r²SCAN run on Pd5GaAs (space group P4/mmm), (100) surface finished: r2SCAN E_ads(H2S, molecular) = -0.73 eV